compound; space group; system; functional; result; expt.
YPd2Ge2; I4/mmm; -; DFT (r2SCAN); ΔEf -0.8 eV per atom; -
ordered Cs0.2Na0.2Li0.6Cl; #26; -; DFT (r2SCAN); volume 25 A^3/atom; -
Mn4Ni5Sb4; #115; -; DFT (r2SCAN); magnetic moment per atom 1.3 μ_B/atom; -
AlSb; F-43m; -1.5% biaxial strain in the (110) plane; DFT-PBEsol; "Hill shear modulus 29.26 GPa; Young's modulus (Voigt–Reuss–Hill average) 75.22 GPa; strain energy 4.409 meV atom⁻¹; avg. in-plane stress (+ = tension) -1.655 GPa; polycrystalline Poisson's ratio ν (Hill average) 0.285"; "unstrained AlSb (F-43m): shear modulus = 32.5 GPa (isotropic average); unstrained AlSb (zincblende, F-43m): Young's modulus = 79.4 GPa (isotropic polycrystal average), Poisson's ratio = 0.33"
fluorite-type PtGa2; Fm-3m; -; DFT-PBEsol; ΔEf -0.6 eV per atom; -
silicon dioxide; #5; -; DFT-PBEsol; ΔEf -2.8 eV per atom; SiO2 (alpha quartz, P3121): formation enthalpy = -910.94 kJ/mol
La3NbSb5; #193; -; r2SCAN+rVV10; "calculated density 7.47 g cm⁻³; ΔE vs. competing phases 42 meV atom⁻¹; E_coh 4.80 eV per atom; total density of states (TDOS) at EF 0.42 per eV per atom"; -
NbTeI3; #13; element: Nb; PBEsol+U+V (U and V by linear response); maximum local magnetic moment (PBEsol+U+V) 0.00 μ_B; -
B2 barium monotelluride; -; -; HSEsol; "computed Eg (direct) 1.60 eV; computed energy gap including spin-orbit interaction 1.28 eV; calculated density 6.05 g cm⁻³; ΔE vs. competing phases 141 meV atom⁻¹"; BaTe (Fm-3m): density = 5.13 g/cm³ (298 K)
zinc germanium dinitride; #160; -; DFT (LDA); lowest Γ-point phonon frequency excluding acoustic modes (imaginary reported as negative) 120.6 cm^-1; -
La2Zr3O9; #2; -; DFT (r2SCAN); ΔEf -3.8 eV per atom; -
ZrSn2GeO8; #6; -; DFT-PBEsol; "average distance from Sn to its 6 nearest neighbors 2.064 Å; average distance from Zr to its 6 nearest neighbors 2.084 Å"; -
ordered CaTe0.5Se0.5; #123; -; DFT (LDA); "Hill shear modulus 31.40 GPa; Young's modulus (Voigt–Reuss–Hill average) 77.73 GPa; highest Gamma-point phonon wavenumber of the calculated cell 224.6 cm^-1; enthalpy of mixing ΔH_mix from the Fm-3m end members CaSe and CaTe 47.56 meV atom⁻¹; polycrystalline Poisson's ratio ν (Hill average) 0.238; polycrystalline longitudinal sound velocity 4.583 km s⁻¹"; -
CaSiP2; I-42d; -; DFT (r2SCAN); "calculated density 2.49 g cm⁻³; ΔE vs. competing phases 27 meV atom⁻¹; E_coh 4.18 eV per atom"; -
BV2; #164; -; DFT-PBEsol; volume 11 A^3/atom; -
L12 YPt3; Pm-3m; -; SevenNet-l3i5 (machine-learned potential); lowest Γ-point phonon frequency excluding acoustic modes (imaginary reported as negative) 101.4 cm^-1; -